{"formula": "Be2Th3Si2O4", "sg": "#139", "xc": "r²SCAN", "unit-cell volume (Z = 2) [Å³]": 339.5, "volume per atom [Å³]": 15.43}
{"formula": "ordered Ge1.5Si0.5Te3", "sg": "#146", "xc": "r2SCAN+rVV10", "unit-cell volume (hexagonal axes) [Å³]": 1005, "number of atoms in the cell": 30, "volume per atom [Å³]": 33.50}
{"formula": "CsK2As (cesium potassium arsenide)", "sg": "#225", "xc": "r2SCAN+rVV10", "unit-cell volume (16 atoms) [Å³]": 548.0}
{"formula": "chalcopyrite ZnSiAs2", "xc": "PBEsol", "unit-cell volume (16 atoms) [Å³]": 342.1}
{"formula": "Hf3SnC (hafnium tin carbide)", "sg": "#221", "xc": "PET-OMat-S (machine-learned potential)", "unit-cell volume [Å³]": 91.97, "number of atoms in the cell": 5}
{"formula": "chalcopyrite CdSiAs2", "xc": "revPBE+D3", "unit-cell volume [Å³]": 372.8, "number of atoms in the cell": 16, "volume per atom [Å³]": 23.30}
{"formula": "Ti3C2", "sg": "P-3m1", "xc": "TM", "unit-cell volume [Å³]": 59.74, "number of atoms in the cell": 5, "volume per atom [Å³]": 11.95}
{"formula": "LiCd2GaSe4 (lithium cadmium gallium selenide)", "sg": "#82", "xc": "r²SCAN", "unit-cell volume (Z = 2) [Å³]": 413.4}
{"formula": "intermetallic LaCo2Cu3", "sg": "#191", "xc": "r²SCAN", "unit-cell volume (18 atoms) [Å³]": 271.8}
{"formula": "Na2SnCl6 (sodium tin chloride)", "sg": "#162", "xc": "PBEsol", "unit-cell volume [Å³]": 226.5, "number of atoms in the cell": 9}
{"formula": "PbInNbS2", "sg": "R3m", "xc": "r²SCAN", "unit-cell volume (hexagonal axes, Z = 3) [Å³]": 346.1}
{"formula": "ScMoGe (scandium molybdenum germanide)", "sg": "#139", "xc": "r²SCAN", "unit-cell volume (Z = 4) [Å³]": 211.7}
{"formula": "ordered Hf0.5Ti0.5S3", "sg": "#6", "xc": "LDA+U", "unit-cell volume (8 atoms) [Å³]": 147.6}
{"formula": "Nb4Mo2Ga3C3 (niobium molybdenum gallium carbide)", "sg": "#15", "xc": "r²SCAN", "unit-cell volume (48 atoms) [Å³]": 673.0}
{"formula": "MoCu", "sg": "Pmma", "xc": "LDA", "unit-cell volume (Z = 2) [Å³]": 52.14}
{"formula": "intermetallic RuRh3", "sg": "#194", "xc": "PBEsol", "unit-cell volume [Å³]": 107.8, "number of formula units Z": 2}
{"formula": "alpha-Sr3P2O8", "xc": "r²SCAN", "unit-cell volume (hexagonal axes, 39 atoms) [Å³]": 499.3, "volume per atom [Å³]": 12.80}
{"formula": "HfTiGe2Si2", "sg": "#5", "xc": "PBEsol", "unit-cell volume [Å³]": 188.1, "number of formula units Z": 2, "volume per atom [Å³]": 15.68}
{"formula": "hawleyite (CdS)", "xc": "Stillinger-Weber (force field)", "unit-cell volume (8 atoms) [Å³]": 198.7, "volume per atom [Å³]": 24.83}
{"formula": "WReO6 (tungsten rhenium oxide)", "sg": "#123", "xc": "PBEsol", "unit-cell volume [Å³]": 108.6, "number of formula units Z": 1}
{"formula": "intermetallic InAg6Al", "sg": "#123", "xc": "rev-vdW-DF2", "unit-cell volume [Å³]": 140.3, "number of formula units Z": 1}
{"formula": "AgHf2IrTe4 (silver hafnium iridium telluride)", "sg": "#227", "xc": "r²SCAN", "unit-cell volume [Å³]": 1911, "number of atoms in the cell": 64, "volume per atom [Å³]": 29.86}
{"formula": "Rb2AgIrCl6", "sg": "I4/m", "xc": "HSE06", "unit-cell volume [Å³]": 526.3, "number of formula units Z": 2}
{"formula": "Ga5PAs4", "sg": "R3m", "xc": "PET-OMat-S (machine-learned potential)", "unit-cell volume (hexagonal axes) [Å³]": 696.3, "number of atoms in the cell": 30}